Calculated properties

PET-OMAD-S (machine-learned potential) predicts that AsB (space group P63/mmc, no. 194) (remark: doubtful: it includes the strain energy of another functional's geometry) has a ΔEf of 0.45 eV per atom.
DFT (r2SCAN) predicts that Mg13O36Te6Zn5 (space group P1, no. 1) has a ΔEf of -2.09 eV per atom.
DFT (PBEsol) predicts that CuS (space group R-3m, no. 166) has a ΔEf of -0.15 eV per atom. In experiments on CuS (covellite, P63/mmc), the formation enthalpy is -53.1 kJ/mol, or -0.275 eV/atom (298.15 K).
r2SCANh predicts that CaLu2HfO6 (space group P21) has a ΔEf of -3.67 eV per atom.
r2SCAN+rVV10 predicts that C2FPdRb3 (space group Amm2, no. 38) has a ΔEf of -0.79 eV per atom.
r2SCAN+U predicts that CaGeO5Ti (space group C2/c, no. 15) has a ΔEf of -2.91 eV per atom.
DFT (r2SCAN) gives KO4VZn (space group Cc, no. 9) a ΔEf of -2.30 eV per atom.
DFT (r2SCAN) gives CaNaO4Sb (space group Pmc21, no. 26) a ΔEf of -2.24 eV per atom.
DFT (r2SCAN) gives EuNb4O6 (space group P4/mmm, no. 123) a ΔEf of -2.62 eV per atom.
DFT (PBEsol) predicts that Sc2OsAg2 (space group I4/mmm) has a ΔEf of -0.38 eV per atom.
hybrid DFT (HSE06) predicts that BaN2Zn2 (space group I4/mcm, no. 140) has a ΔEf of -0.16 eV per atom.
LAK predicts that KMg4P3 (space group R-3m, no. 166) has a ΔEf of -0.78 eV per atom.
DFT (r2SCAN) gives HSeTl (space group P4/nmm, no. 129) a ΔEf of -0.19 eV per atom.
DFT (r2SCAN) gives ClF2Fe (space group P42/mnm, no. 136) a ΔEf of -2.08 eV per atom.
rev-vdW-DF2 predicts that H2Ti (space group P42/mnm, no. 136) has a ΔEf of -0.30 eV per atom. As measured, H2Ti (phase not stated) has a formation enthalpy of -144.3 kJ/mol (298 K).
DFT (r2SCAN) gives CuAu-ordered CuGaS2 (space group P-4m2, no. 115) a ΔEf of -0.70 eV per atom.